DFT results

* CaB4O6F2 in P-1, No. 2, conduction-band electrons: HSE06 with spin–orbit coupling S at carrier concentration 1e+18 cm⁻³ and T = 900 K -584 uV/K, S at carrier concentration 1e+19 cm⁻³ and T = 900 K -387 uV/K, S at carrier concentration 1e+20 cm⁻³ and T = 900 K -198 uV/K, S at carrier concentration 1e+21 cm⁻³ and T = 900 K -58 uV/K
* FrKMnCl4 in P21/m, No. 11: HSE06 computed electronic band gap 5.20 eV
* Ba3Hf2ZrO9 in P-3m1, No. 164: r²SCAN shear modulus G 106 GPa, modulus of elasticity 263 GPa, Poisson ratio (ν) 0.24, mass per unit volume 7.58 g/cc, bulk modulus 169 GPa, A^U 0.07
* ZrIrBi in F-43m, No. 216: r²SCAN vibrational free energy at 50 K 25 meV atom⁻¹, vibrational free energy at 100 K 21 meV atom⁻¹, vibrational free energy at 200 K -1 meV atom⁻¹, vibrational free energy at 298 K -35 meV atom⁻¹, vibrational free energy at 600 K -181 meV atom⁻¹, vibrational free energy at 1000 K -435 meV atom⁻¹
* interface between Ni2Si and Si(111), with Zr segregated at the interface: r²SCAN interfacial energy 0.33 J m-2
* LaAg6Ga2 in P4/mmm, No. 123: r²SCAN La 5d PDOS at EF (states/eV/La atom) 0.91, La 4f PDOS at EF (states/eV/La atom) 0.089, Ag 4d PDOS at EF (states/eV/Ag atom) 0.054, Ga 4s PDOS at EF (states/eV/Ga atom) 0.054, Ga 4p PDOS at EF (states/eV/Ga atom) 0.55
* ZrFeRhGa in F-43m, No. 216, +1.5% biaxial strain in (001), no Poisson relaxation: r²SCAN (remark: without LO-TO splitting) highest Γ-point phonon frequency 227 cm^-1
* BaGe2F6 in C2/c: r²SCAN bulk elastic modulus 26 GPa
* Ti2Ir2Cu2GaAl in P-4m2, No. 115: r²SCAN DOS at EF 0.82 per eV per atom
* sinoite (Si2ON2), point defect Si_N: r²SCAN with HSE06 band edges (remark: further charges may be stable) FWHM at 300 K of the luminescence from electron capture by a centre of charge 0 0.68 eV
* Ag2CuIn2 in C2/m, No. 12, +3% biaxial strain parallel to (010): WC D(E) averaged from about 0.2 eV below to about 0.2 eV above EF 0.320 states/eV per atom
* cubic double perovskite Ba2CaMoO6, conduction-band electrons: HSE06 with spin–orbit coupling peak τ-scaled power factor σS²/τ at 300 K 15 ×10¹⁰ W/(m K² s), peak τ-scaled power factor σS²/τ at 600 K 40 ×10¹⁰ W/(m K² s), peak τ-scaled power factor σS²/τ at 900 K 60 ×10¹⁰ W/(m K² s)
* half-Heusler TiCoSb, point defect V_Sb, in the growth limit that most favours this defect: r²SCAN with HSE06 band edges defect formation energy with EF halfway between the VBM and CBM 4.70 eV
* Ca2Rh2InSn3 in Cm, No. 8: r²SCAN bulk elastic modulus 76 GPa
* Y8RhZn2 in C2/m: r²SCAN (remark: metallic, and in good metals electrons carry most of the heat) Pugh's ratio B/G 2.73, longitudinal acoustic velocity 3.86 km s⁻¹, vt 1.91 km s⁻¹, mean acoustic wave velocity 2.15 km s⁻¹, Debye temperature 214 K, minimum lattice thermal conductivity 0.48 W/(m K)
* CaCuNiTe3 in P21/m, No. 11: r²SCAN heat of formation -0.68 eV atom⁻¹
* Sr2CdZnO2S2 in P3m1, No. 156: HSE06 computed electronic band gap 3.20 eV
* HBr phase III in Cmc21, No. 36, at a pressure of 1 GPa: G0W0+BSE binding energy Eb of the lowest-energy direct exciton 0.951 eV, lowest bright exciton energy 6.193 eV, BSE refractive index at 589 nm 1.811
* Ti5Se4(110)/ScTaO4(010) interface: r²SCAN+rVV10 minimum atom–atom distance between film and substrate 2.00 angstrom, interface dipole (ID) 0.11 eV
* cubic GaAs, +4.5% axial strain along [001] at fixed cross-section: PET-OMat-S (machine-learned potential) strain energy Es 14.26 meV atom⁻¹, σ (uniaxial, tension positive) 4.130 GPa
* CoRh in P63/mmc, No. 194: r²SCAN atomic volume 12.6 A^3/atom
* Y7Al in Fm-3m, No. 225: r²SCAN (remark: metallic, and in good metals electrons carry most of the heat) Pugh's ratio B/G 1.73, longitudinal acoustic velocity 4.14 km s⁻¹, vt 2.37 km s⁻¹, mean acoustic wave velocity 2.63 km s⁻¹, Debye temperature 250 K, minimum lattice thermal conductivity 0.50 W/(m K)
* Cs3WF8 in I-42m: r²SCAN+U mean Bader atomic volume of cesium 35.9 Å^3, mean Bader atomic volume of tungsten 8.9 Å^3, mean Bader atomic volume of fluorine 14.3 Å^3
* Zr4AuCu in Cmmm, No. 65: PBEsol bulk elastic modulus 126 GPa
* MoCoP2 in P63/mmc: r²SCAN (remark: metallic, and in good metals electrons carry most of the heat) electronic thermal conductivity from the Wiedemann–Franz law at 300 K 27 W/(m K), Pugh's ratio B/G 1.70, longitudinal acoustic velocity 7.54 km s⁻¹, vt 4.33 km s⁻¹, mean acoustic wave velocity 4.81 km s⁻¹, Debye temperature 608 K, minimum lattice thermal conductivity 1.6 W/(m K)
* MgGa4O7 in C2/c, interstitial O, in the growth that favours it most: r²SCAN with HSE06 band edges E_f(q = +2, EF = E_VBM) 0.90 eV, E_f(q = +1, EF = E_VBM) 1.41 eV, E_f(q = 0, EF = E_VBM) 2.97 eV, E_f(q = -1, EF = E_VBM) 5.49 eV, E_f(q = -2, EF = E_VBM) 8.56 eV
* Mg3Rh3Ge in R-3m, No. 166: the RPA on a reaction (on r²SCAN's orbitals) RPA reaction energy for releasing solid Mg -0.02 eV per Mg atom
* La3Pd3Cu2 in P-62m, No. 189: r²SCAN shear modulus G 29 GPa, modulus of elasticity 78 GPa
* Ga4AsPSb2 in C2/m, 1 + 1 superlattice: MACE-MPA-0 (machine-learned potential) heat of formation -0.02 eV atom⁻¹
* CsFeIrO6 in P312: HSE06 magnitude of the largest Fe magnetic moment within atomic spheres 3.92 μ_B, magnitude of the largest Ir magnetic moment within atomic spheres 0.35 μ_B
* LaAsO3 in P21/m, No. 11: r²SCAN shear modulus G 47.5 GPa, modulus of elasticity 124 GPa, Poisson ratio (ν) 0.31, mass per unit volume 6.13 g/cc, bulk modulus 106 GPa, A^U 1.2
* Ag2HgGeSe2Te2 in Fmm2, -1.5% uniaxial strain along [100]: HSE06 computed minimum direct band gap 0.316 eV, strain energy Es 0.753 meV atom⁻¹, σ (uniaxial, tension positive) -0.524 GPa